DFT results

crystal, symmetry, functional, unit cell volume [Å³], number of formula units Z
Sc3Ti3P2As3Sb, Cm, HSE, 447.4, 2